Computed values

the RPA on formation and cohesion (on PBEsol's orbitals) gives BaTl₂ [Imma] a formation energy by the RPA of -0.43 eV per atom and a cohesive energy by the RPA of 2.44 eV per atom.
the RPA on formation and cohesion (on PBEsol's orbitals) predicts that GeLi₂Zn [F-43m] has a formation energy by the RPA of -0.35 eV per atom and a cohesive energy by the RPA of 2.27 eV per atom.